Computed values

Calculations on zinc metasilicate (#161) with PET-OMAD-S+D3(BJ) (machine-learned potential) yield a unit cell volume (hexagonal axes) of 249.2 Å³ and a number of atoms in the cell of 30.

Calculations on MgZnSe₂ (#160) with PET-MAD-S 1.6 (machine-learned potential) yield a unit cell volume (hexagonal axes, 12 atoms) of 293.9 Å³ and a volume per atom of 24.49 Å³.

With optB86b-vdW, we obtain for CoPd₃Si₈ (#65) a unit cell volume (24 atoms) of 365.3 Å³.

Calculations on zinc-blende CdSe (F-43m) with DFT-r2SCAN yield a unit cell volume (8 atoms) of 230.8 Å³ and a volume per atom of 28.84 Å³.

Calculations on Cd₃ZnS₄ (#156) with MACE-MPA-0 (machine-learned potential) yield a unit cell volume of 197.9 Å³ and a number of atoms in the cell of 8.

Calculations on layered perovskite K₂MgF₄ with DFT-PBEsol yield a unit cell volume (14 atoms) of 205.7 Å³.

With BEEF-vdW, we obtain for antifluorite lithium telluride a unit cell volume of 279.0 Å³ and a number of formula units Z of 4.

With PET-MAD-S 1.6 (machine-learned potential), we obtain for potassium iodide (#225) a unit cell volume of 354.5 Å³ and a number of atoms in the cell of 8.

With DFT-r2SCAN, we obtain for TiPdPtAl7 (I4mm) a unit cell volume (Z = 2) of 329.8 Å³.

With DFT-r2SCAN, we obtain for Ti₂AuGa (#59) a unit cell volume (Z = 2) of 130.9 Å³.

With PET-OMAD-S (machine-learned potential), we obtain for MgY₈S₄ (#87) a unit cell volume of 649.6 Å³ and a number of formula units Z of 2.

Calculations on MgBeS₂ (#122) with r2SCAN+rVV10 yield a unit cell volume of 288.3 Å³, a number of atoms in the cell of 16 and a volume per atom of 18.02 Å³.

With DFT-r2SCAN, we obtain for V₇CrFe₈Sb₈ (#216) a unit cell volume (Z = 4) of 1639 Å³ and a volume per atom of 17.07 Å³.

With r2SCAN+D4, we obtain for NiNb2O6 (Pbcn) a unit cell volume (Z = 4) of 401.0 Å³.

With DFT-PBEsol, we obtain for Al₄TaC₅ (#87) a unit cell volume of 198.8 Å³, a number of formula units Z of 2 and a volume per atom of 9.940 Å³.

Calculations on Ti₃Ru₂Tl₃ (#189) with MACE-MPA-0 (machine-learned potential) yield a unit cell volume of 145.4 Å³ and a number of formula units Z of 1.

Calculations on B₂PAs (#122) with DFT-PBEsol yield a unit cell volume of 200.5 Å³, a number of formula units Z of 4 and a volume per atom of 12.53 Å³.

With DFT-r2SCAN, we obtain for K2LaMoO5 (Pnma) a unit cell volume (Z = 4) of 562.7 Å³.

Calculations on BaCa₂CdSi₂O₈ (#164) with SevenNet-0 (machine-learned potential) yield a unit cell volume of 196.9 Å³ and a number of atoms in the cell of 14.

Calculations on MnCoRuGe (#216) with DFT-r2SCAN yield a unit cell volume of 204.2 Å³ and a number of formula units Z of 4.

With r2SCAN+rVV10, we obtain for jeppeite (K2Ti6O13) (C2/m) a unit cell volume (Z = 2) of 527.5 Å³.

Calculations on Co2Al3 (P-3m1) with DFT-r2SCAN yield a unit cell volume of 66.76 Å³ and a number of formula units Z of 1.

With DFT-PBEsol, we obtain for YZn₂Al (#38) a unit cell volume (16 atoms) of 288.5 Å³.

With DFT-PBEsol, we obtain for Li₂HgBr₄ (#82) a unit cell volume of 396.1 Å³, a number of formula units Z of 2 and a volume per atom of 28.30 Å³.

With rigid-ion Morse (force field), we obtain for Mg₂TiSnO₆ (#146) a unit cell volume (hexagonal axes) of 330.0 Å³ and a number of formula units Z of 3.

Calculations on RbLi₂BiBr₃Cl₃ (#1) with AM05 yield a unit cell volume (Z = 1) of 313.9 Å³.

Calculations on MgY₂Ag (#123) with DFT-r2SCAN yield a unit cell volume (Z = 1) of 102.4 Å³ and a volume per atom of 25.60 Å³.

With DFT-r2SCAN, we obtain for AgNbO3 (R3c) a unit cell volume (hexagonal axes) of 368.1 Å³ and a number of formula units Z of 6.

With DFT-r2SCAN, we obtain for La₂Cu₉Zn₈ (#166) a unit cell volume (hexagonal axes) of 853.9 Å³ and a number of atoms in the cell of 57.

With sX-LDA, we obtain for Li₂ZnCdIn₂Se₆ (#1) a unit cell volume of 298.3 Å³ and a number of formula units Z of 1.

With DFT-PBEsol, we obtain for Au₆Sn₂BiSb₃ (#38) a unit cell volume (Z = 2) of 553.0 Å³.

Calculations on InGaAl₄N₂As₄ (#12) with DFT-PBEsol yield a unit cell volume of 365.9 Å³ and a number of formula units Z of 2.